Calculated properties

Sc4Zr5 (I4/mmm), (100) surface, 9.5 Å film by HSE06 (remark: doubtful: it includes the strain energy of another functional's geometry) → specific surface energy 1.64 J/m^2
Mg7Ta16VO48 (Fmmm, no. 69), (101) facet by r2SCAN → specific surface energy 1.82 J/m^2